r2SCAN meta-GGA run on tetragonal CeCoSb₂ (space group P4/nmm, No. 129) finished: formation energy = -0.7 eV per atom
r2SCAN meta-GGA run on monoclinic MnP₂S₆ (space group C2/c, No. 15) finished: formation energy = -0.4 eV per atom
a thermal average over PBEsol's bands (fitted to HSE06's, with spin-orbit coupling) run on WMoS4 (space group Pmma), carriers: electrons finished: electrons' conductivity mass on HSE06's bands = 0.672 mₑ
r²SCAN+rVV10 run on triclinic C₁₄H₁₈Cu₂N₂O₁₄ (space group P1̄, No. 2) finished: elastic constant (C44) = 18.6 GPa, elastic constant (C55) = 27.3 GPa, elastic constant (C66) = 28.7 GPa, elastic constant (C14) = 16.4 GPa, elastic constant (C15) = 16.5 GPa, elastic constant (C16) = 21.8 GPa
r²SCAN+DMFT at 600 K with a fixed double counting run on rhombohedral FeAl₃C₃ (space group R3m, No. 160), double counting: fixed, bands: r2scan, kelvin: 600 finished: magnetic ions' share of the states at the poorer edge of the gap by DMFT, taken as 0 if there is no gap or a wide band sets it = 0.00 %
r²SCAN+D3(BJ) run on tetragonal C₂HgN₂ (space group I4̄2d, No. 122), applied [110]–[001] shear of +4.5% finished: hole mass (harmonic mean over directions) = 2.277 m_e, energy relative to the unstrained cell = 0.535 meV/atom, shear stress = 0.184 GPa
r2SCAN meta-GGA run on monoclinic Bi₂CuO₃(SO₄) (space group C2/c, No. 15) finished: elastic constant (C46) = -4.0 GPa
HSE06 hybrid DFT run on hexagonal lanthanum(III) oxide, complex formed by a lanthanum monovacancy and an oxygen monovacancy (V_La–V_O) (remark: the host may rearrange around v_La–v_O(+2); a lower state of v_La–v_O(+2) may be missing; the host may rearrange around v_La(0)) finished: binding energy (positive if they attract) (v_La(0) + v_O(+2) → v_La–v_O(+2)) = 0.92 eV